1. As1 Ba8 Br4 P3 (R-3m, no. 166): r2SCAN+rVV10 P 3p PDOS per atom integrated over occupied states 5.0, barycentre of the filled part of the P 3p band referenced to the valence band edge E$_{v}$ -0.35 eV, Br 4p PDOS per atom integrated over occupied states 5.8, barycentre of the filled part of the Br 4p band referenced to the valence band edge E$_{v}$ -4.15 eV
2. Al2 C2 Ti1 V3 (P3m1, no. 156): DFT-r2SCAN C 2p PDOS per atom integrated over occupied states 3.3, C 2p-band center vs. E$_{F}$ (occupied states) -4.35 eV
3. La3NiSi3 (Imm2): DFT-r2SCAN Si 3p PDOS per atom integrated over occupied states 2.9, Si 3p-band center vs. E$_{F}$ (occupied states) -2.50 eV
4. Ag2 Au3 Mg1 (Cmmm, no. 65): DFT-r2SCAN Ag 4d PDOS per atom integrated over occupied states 9.9, Ag 4d-band center vs. E$_{F}$ (occupied states) -4.74 eV, Au 5d PDOS per atom integrated over occupied states 9.8, Au 5d-band center vs. E$_{F}$ (occupied states) -4.64 eV
5. KHoS2 (R-3m): r2SCAN+rVV10 K 3p PDOS per atom integrated over occupied states 6.0, barycentre of the filled part of the K 3p band referenced to the valence band edge E$_{v}$ -12.77 eV, Ho 5d PDOS per atom integrated over occupied states 1.8, S 3p PDOS per atom integrated over occupied states 4.9, barycentre of the filled part of the S 3p band referenced to the valence band edge E$_{v}$ -1.51 eV
6. Au3 Pd6 V1 (P2$_{1}$/m, no. 11): DFT-r2SCAN V 3d PDOS per atom integrated over occupied states 3.6, V 3d-band center vs. E$_{F}$ (occupied states) -2.14 eV, Pd 4d PDOS per atom integrated over occupied states 9.3, Pd 4d-band center vs. E$_{F}$ (occupied states) -2.65 eV, Au 5d PDOS per atom integrated over occupied states 9.7, Au 5d-band center vs. E$_{F}$ (occupied states) -4.12 eV
7. Ag2 Ba1 S1 Se3 Si1 (P1, no. 1): r2SCAN+rVV10 Ag 4d PDOS per atom integrated over occupied states 9.8, barycentre of the filled part of the Ag 4d band referenced to the valence band edge E$_{v}$ -4.36 eV, Ba 5p PDOS per atom integrated over occupied states 6.0, barycentre of the filled part of the Ba 5p band referenced to the valence band edge E$_{v}$ -13.71 eV, Si 3p PDOS per atom integrated over occupied states 2.3, Se 4p PDOS per atom integrated over occupied states 4.8
8. Ge1 Hf1 Ti1 (I4/mmm, no. 139): DFT-r2SCAN Ge 4p PDOS per atom integrated over occupied states 3.2, Ge 4p-band center vs. E$_{F}$ (occupied states) -3.05 eV
9. As2 Ca1 Ni1 Ru1 (I-4m2, no. 119): DFT-r2SCAN As 4p PDOS per atom integrated over occupied states 3.9, As 4p-band center vs. E$_{F}$ (occupied states) -4.44 eV
10. As1 Ba2 Ga1 Pd6 (R-3m, no. 166): DFT-r2SCAN Ga 4p PDOS per atom integrated over occupied states 2.3, Ga 4p-band center vs. E$_{F}$ (occupied states) -2.51 eV, As 4s PDOS per atom integrated over occupied states 1.5, As 4s-band center vs. E$_{F}$ (occupied states) -11.87 eV, As 4p PDOS per atom integrated over occupied states 3.9, As 4p-band center vs. E$_{F}$ (occupied states) -3.63 eV
11. CoCu2Al7 (P4/mnc): DFT-r2SCAN Co 3d PDOS per atom integrated over occupied states 8.1, Co 3d-band center vs. E$_{F}$ (occupied states) -2.34 eV, Cu 3d PDOS per atom integrated over occupied states 9.7, Cu 3d-band center vs. E$_{F}$ (occupied states) -4.39 eV, Al 3p PDOS per atom integrated over occupied states 2.2, Al 3p-band center vs. E$_{F}$ (occupied states) -4.33 eV
12. Mg2 Pd1 Sn2 (C2/m, no. 12): DFT-r2SCAN Pd 4d PDOS per atom integrated over occupied states 9.5, Pd 4d-band center vs. E$_{F}$ (occupied states) -3.67 eV, Sn 5s PDOS per atom integrated over occupied states 1.5, Sn 5s-band center vs. E$_{F}$ (occupied states) -7.60 eV, Sn 5p PDOS per atom integrated over occupied states 3.3, Sn 5p-band center vs. E$_{F}$ (occupied states) -3.03 eV